Calculated properties

## hexagonal Nb2AlC(0001)/tetragonal Cu2ZnGeSe4(101) stack
r2SCAN+rVV10 with HSE06 band edges results
remark: this method failed a lab check: a barrier's change between two metals on one substrate
Schottky barrier Φn: -0.12 eV
Schottky barrier Φp: 0.91 eV

## InP(110) covered by Li
r2SCAN with HSE06 band edges results
remark: this method failed a lab check: a barrier's change between two contacts on one III–V crystal; this method failed a lab check: a barrier's change between two nitrides or other such compounds on Si or Ge
Schottky barrier Φn: -0.727 eV
Schottky barrier Φp: 2.06 eV

## Nb3Ir on diamond(110)
r2SCAN with HSE06 band edges results
remark: this method failed its lab check
Schottky barrier Φn: 4.32 eV
Schottky barrier Φp: 0.98 eV

## cubic YH2(110)/tetragonal ZnGa2Se4(100) stack
r2SCAN+rVV10 with HSE06 band edges results
remark: this method failed a lab check: a barrier's change between two metals on one substrate
Schottky barrier Φn: 0.426 eV
Schottky barrier Φp: 2.00 eV